Computed values

CaLaP (I4/mmm) / r²SCAN+rVV10 / number of interstitial electrons per formula unit: 0.26
Ag2Y13 (P-1) / r²SCAN / number of interstitial electrons per formula unit: 0.12
FeGe9La15 (P63mc) / r²SCAN / number of interstitial electrons per formula unit: 0.10
AuPd2Sc5 (I4/mcm) / r²SCAN / number of interstitial electrons per formula unit: 0.25
Cs3Rb3AlF8 (R-3m) / r²SCAN / number of interstitial electrons per formula unit: 0.46
Ga2Pd6Sr3 (Im-3m) / r²SCAN / number of interstitial electrons per formula unit: 0.18
Ba5Au2Sn (I4/mcm) / r²SCAN / number of interstitial electrons per formula unit: 0.07
Al3RhY10 (P63/mmc) / r²SCAN / number of interstitial electrons per formula unit: 0.86
Sc3MgN (Cm) / r²SCAN / number of interstitial electrons per formula unit: 0.33
OPtY3 (Cmcm) / r²SCAN / number of interstitial electrons per formula unit: 0.14
Ir6La12Sn (Im-3) / r²SCAN / number of interstitial electrons per formula unit: 0.62
AsBaCa (I4/mmm) / r²SCAN+rVV10 / number of interstitial electrons per formula unit: 0.32
Cs6I5 (C2/m) / r²SCAN+rVV10 / number of interstitial electrons per formula unit: 0.42
CaGe2Sr2Zn2 (R-3m) / r²SCAN+rVV10 / number of interstitial electrons per formula unit: 0.53
AgLa12Ni6 (Im-3) / r²SCAN / number of interstitial electrons per formula unit: 0.48